compound  space group  functional  result  measured
ZnCu2Ge  Fm-3m  PET-OMat-S (machine-learned potential)  min. optical phonon freq. at Γ (imag. as negative) 91.44 1/cm  -
perovskite NaO₃Sb  -  DFT-r2SCAN  theoretical density 5.67 g/cm³; energy relative to competing phases 49 meV per atom; cohesive energy 4.17 eV per atom  NaO3Sb (brizziite, R-3): density 4.95 g/cm³ (calculated from X-ray cell)
YGeTe  P4/nmm  DFT-r2SCAN  bulk modulus K 59 GPa  -
tetragonal Ac₂LaSb₂Y  P-4m2, No. 115  DFT-PBEsol  theoretical density 7.72 g/cm³; DOS at the Fermi level 1.16 per eV per atom  -